Computed values

r²SCAN predicts that tetragonal Cu₄CdZnSn₂S₈ in P-42m, No. 111 has an average Bader volume of Cu of 14.0 Å³, an average Bader volume of Cd of 19.5 Å³, an average Bader volume of Zn of 13.5 Å³, an average Bader volume of Sn of 18.8 Å³ and an average Bader volume of S of 25.2 Å³.
HSE06 gives orthorhombic Cs₂Hg₂ZnSnSb₄ in Pmn2₁, No. 31 a formation energy per atom of -0.28 eV/atom.
r²SCAN gives monoclinic Pd₂IrTe₄ in C2/m, No. 12 (remark: elastically unstable) a 46 component of the elastic stiffness tensor in Voigt notation of -19.9 GPa.
PET-MAD-S 1.6 (machine-learned potential) gives CaAuAl2 in Cmcm a lowest zone-center optical phonon frequency (negative if imaginary) of 79.78 1/cm.
r²SCAN predicts that cubic MnPb₄ in Im-3m, No. 229 has a bulk modulus B of 43 GPa.
PBEsol gives orthorhombic Ti₃VMo₄Pd₄ in Pmm2, No. 25 a density of states N(E) averaged over approximately EF ± 0.4 eV of 0.685 states/eV per atom and a total-energy difference E − E(ordered I4mm) of -0.083 meV per atom.
r2SCAN with hybrid band edges gives the amorphous Sc₀.₈Zr₀.₂O₁.₆/GaN insulator-semiconductor interface (remark: a learned potential made the glass; this method failed a lab check: barrier for electrons) a conduction band offset of the insulator with respect to the semiconductor of 1.446 eV.
r²SCAN predicts that amorphous Ge₁₅As₂₉Te₁₀S₄₆ (remark: a learned potential made the glass) has a low-frequency dielectric constant of 9.360.
r²SCAN predicts that monoclinic ZrTiRh₂Sb₂ in Pm, No. 6 has a ΔE_hull of 12 meV per atom, a cohesive energy Ec of 5.42 eV/atom, a ρ_calc of 8.18 g/cm^3 and a heat of formation with spin-orbit effects included of -1.024 eV/atom.
r²SCAN gives tetragonal CdIn₂GeN₄ in I-42m, No. 121 an electron polaron coupling constant α of 0.203, a polaron binding energy E_pol (electron) of 14 meV, a polaronic electron mass of 0.073 m0, a Frohlich coupling strength for holes of 0.692, a hole-polaron binding energy Eb of 49 meV and an effective LO phonon energy ħω_LO of 69 meV.
PBEsol+SOC predicts that cubic Rb₂PoCl₆ in Fm-3m, No. 225 has a lowest zone-center optical phonon frequency (negative if imaginary) of -31.37 1/cm.
HSE06 with spin–orbit coupling predicts that the ZnO–Mg₀.₁₂₅Cd₀.₀₆₂₅Zn₀.₈₁₂₅O heterointerface on ZnO(0001) has a conduction band offset of the second layer with respect to the first layer of -0.000371 eV, a theoretical band gap of the first layer of 2.47 eV and a theoretical band gap of the second layer of 2.53 eV.